First-principles data

## AlSiP3 (Pnma), As on P's site, site 4c at 0.11 0.25 0.09, in the growth that favours it most
r²SCAN with HSE06 band edges results
formation energy with the Fermi level at midgap: 0.14 eV